{"compound": "LaGaTeS", "space_group": "Pm", "method": "PET-MAD-S 1.6+D3(BJ) (machine-learned potential)", "unit cell volume [Å³]": 210.5, "number of atoms in the cell": 8}
{"compound": "GeC (germanium carbide)", "space_group": "#10", "method": "PET-OMat-S (machine-learned potential)", "unit cell volume [Å³]": 66.92, "number of atoms in the cell": 4, "volume per atom [Å³]": 16.73}
{"compound": "VAu4Cd", "space_group": "P21", "method": "GGA-PBE", "unit cell volume [Å³]": 220.1, "number of formula units Z": 2, "volume per atom [Å³]": 18.34}
{"compound": "Sc4Hf3O12", "space_group": "#2", "method": "r²SCAN", "unit cell volume [Å³]": 220.8, "number of atoms in the cell": 19}
{"compound": "Ga3B2Sb5", "space_group": "#160", "method": "r²SCAN", "unit cell volume (hexagonal axes) [Å³]": 732.1, "number of formula units Z": 3, "volume per atom [Å³]": 24.40}
{"compound": "Sc3InGa2N6", "space_group": "#38", "method": "PET-MAD-S 1.6 (machine-learned potential)", "unit cell volume [Å³]": 263.4, "number of atoms in the cell": 24, "volume per atom [Å³]": 10.97}
{"compound": "tiemannite (mercury selenide)", "method": "DFT-LDA", "unit cell volume (Z = 4) [Å³]": 223.8, "volume per atom [Å³]": 27.98}
{"compound": "Co4Cu5Ni", "space_group": "#10", "method": "GGA-PBEsol", "unit cell volume (10 atoms) [Å³]": 109.0}